| crystal | space group | case | method | Seebeck coefficient at 600 K (doping 1e+18 per cm³) [μV/K] | Seebeck coefficient at 600 K (doping 1e+19 per cm³) [μV/K] | Seebeck coefficient at 600 K (doping 1e+20 per cm³) [μV/K] | Seebeck coefficient at 600 K (doping 1e+21 per cm³) [μV/K] |
|---|---|---|---|---|---|---|---|
| CaCuAsO4 | Imma | holes in the valence band | HSE06 + SOC | 666 | 468 | 275 | 112 |